{"compound": "Zr2GaC", "space_group": "No. 160", "method": "r²SCAN", "lightness (L*)": 71, "a* value": 2, "CIE b*": -1, "C*": 2}
{"compound": "C10H14GeN6O4", "space_group": "No. 15", "method": "r²SCAN+rVV10", "mean net atomic charge of Ge from Bader analysis [e]": 2.48, "mean net atomic charge of C from Bader analysis [e]": 0.27, "mean net atomic charge of O from Bader analysis [e]": -1.23, "mean net atomic charge of N from Bader analysis [e]": -0.22, "mean net atomic charge of H from Bader analysis [e]": 0.07}